DFT results

We ran DFT (r2SCAN) on Tl<sub>2</sub>Ca<sub>3</sub>O<sub>6</sub> [Pbam] and found that its B<sub>0</sub> is 112 GPa. When Sr<sub>4</sub>In<sub>3</sub>Si [Pmm2] is calculated with DFT (r2SCAN), the average QTAIM atomic volume of Sr is 23.2 Å3, the average QTAIM atomic volume of In is 45.7 Å3 and the average QTAIM atomic volume of Si is 42.6 Å3.